{"compound": "CsRh5IrAl4Te2", "space_group": "Pmmm", "method": "DFT (r2SCAN)", "magnetic moment [μB/atom]": 0.00}
{"compound": "Sr2CeRuO6", "space_group": "P21/c", "method": "DFT (r2SCAN)", "magnetic moment [μB/atom]": 0.00}
{"compound": "Co2PdPtSi2", "space_group": "P4mm", "method": "DFT (r2SCAN)", "magnetic moment [μB/atom]": 0.09}
{"compound": "Ti2CrSn4", "space_group": "Ama2", "method": "DFT (r2SCAN)", "magnetic moment [μB/atom]": 0.00}
{"compound": "Ni2FeAl", "space_group": "Fm-3m", "method": "DFT (r2SCAN)", "magnetic moment [μB/atom]": 0.94}
{"compound": "Mg3Mn(BF4)8", "space_group": "P2/m", "method": "r2SCAN+rVV10", "remark": "the magnetic order is undecided", "magnetic moment [μB/atom]": 0.11}
{"compound": "sulfur dioxide", "space_group": "Aea2", "method": "optB86b-vdW", "magnetic moment [μB/atom]": 0.00}
{"compound": "CrMnAl2", "space_group": "P4/mmm", "method": "PBEsol+SOC", "magnetic moment [μB/atom]": 0.79}
{"compound": "CsNpAgS3", "space_group": "Cmcm", "system": "+3.6% (001) biaxial strain, out-of-plane dimension fixed", "method": "DFT (r2SCAN)", "magnetic moment [μB/atom]": 0.50}
{"compound": "silver hexachlororhenate", "space_group": "Fm-3m", "method": "HSE12", "magnetic moment [μB/atom]": 0.33}
{"compound": "VSe3", "space_group": "P21/m", "method": "r2SCAN+rVV10", "magnetic moment [μB/atom]": 0.00}
{"compound": "Ti2AgGa", "space_group": "P4/mmm", "method": "DFT (r2SCAN)", "magnetic moment [μB/atom]": 0.00}
{"compound": "ditellurium pentoxide", "space_group": "P21", "method": "r2SCAN+rVV10", "magnetic moment [μB/atom]": 0.00}
{"compound": "manganese(II) hexacyanoruthenate(II)", "space_group": "P-31m", "method": "DFT (r2SCAN)", "magnetic moment [μB/atom]": 0.00}
{"compound": "B3As2P", "space_group": "Cmc21", "method": "HSE06+D3", "magnetic moment [μB/atom]": 0.00}
{"compound": "ZnBe2Te3", "space_group": "Cc", "method": "r2SCANh", "magnetic moment [μB/atom]": 0.00}